First-principles data

formula  space group  system  method  remark  result
uranium tetraboride  P4/mbm  -  r²SCAN  -  imaginary part of the interband dielectric function at 0.5 eV 33; imaginary part of the interband dielectric function at 0.75 eV 52; imaginary part of the interband dielectric function at 1 eV 45; imaginary part of the interband dielectric function at 1.25 eV 38; imaginary part of the interband dielectric function at 1.5 eV 27; imaginary part of the interband dielectric function at 2 eV 17
ZrGa2-type TiAl2  -  at T = 300 K  r²SCAN  metallic, and in good metals electrons carry most of the heat; the lattice part leaves out scattering by electrons, so may be too high  κ_e (Wiedemann–Franz, 300 K) 45 W m-1 K-1; lattice contribution to the thermal conductivity 26 W m-1 K-1; isotopically pure lattice thermal conductivity 29 W m-1 K-1; lattice thermal conductivity including grain-boundary scattering (100 nm grains) 19 W m-1 K-1; lattice thermal diffusivity α_L 12 mm²/s; volumetric specific heat at constant volume 2.30 MJ/(m³ K); heat-capacity-weighted phonon–phonon linewidth in per cent of frequency 0.34
KNbH2Cl8  P-1  -  r2SCAN+rVV10  -  magnitude of C_Q(Nb) 24.5 MHz; highest zero-field quadrupole resonance frequency of the Nb nuclei 4.01 MHz; V_zz(H) 2.22 ×10²¹ V/m²; H-site field-gradient asymmetry parameter 0.02; magnitude of C_Q(H) 0.153 MHz; highest zero-field quadrupole resonance frequency of the H nuclei 0.116 MHz
C8H20N2O2Sn  Aea2  -  r2SCAN+rVV10 shifted to the HSE06 gap  -  refractive index along the a axis at 589 nm 1.71; index of refraction along b at a wavelength of 589 nm 1.70; refractive index for 589 nm light polarised parallel to the c-axis 1.67
BaZrN2  P4/nmm  -  HSE  -  net magnetization 0.00 Bohr magnetons per atom
Sn4SiGe5  Imm2  -2% (010) biaxial strain  MACE-MPA-0 (machine-learned potential)  -  V/N 26.8 Å3/atom
SrPd2ZnAl  I-4m2  (100) surface plane, film thickness 6.3 Å  HSE  doubtful: it includes the strain energy of another functional's geometry  γ_surf 0.96 J/m^2
TmCr2Si2  I4/mmm  -  r²SCAN  -  number of electrons in occupied 5d states per Tm atom 2.2; Tm 5d-band center vs. E_F (occupied states) -2.59 eV; number of electrons in occupied 3d states per Cr atom 5.1; Cr 3d-band center vs. E_F (occupied states) -2.02 eV; number of electrons in occupied 3p states per Si atom 3.1; Si 3p-band center vs. E_F (occupied states) -3.17 eV